formula & symmetry & theory & result & experiment \\
\hline
Al2CO & No. 33 & r2SCAN shifted to the HSE06 gap & refractive index for 589 nm light polarised parallel to the a-axis 2.22; refractive index for 589 nm light polarised parallel to the b-axis 2.22; refractive index along the c axis at 589 nm 2.27 & Al2CO (hexagonal, P63mc): refractive index 2.11 (at 589 nm, in the basal plane), refractive index 2.16 (at 589 nm, along c) \\
BaTeCl6 & No. 12 & r2SCAN shifted to the HSE06 gap with spin–orbit coupling & n (λ = 589 nm, E at 34° to c) 2.39; refractive index for 589 nm light polarised parallel to the b-axis 2.43; 589 nm refractive index along an indicatrix axis inclined at 49° to a 2.60 & - \\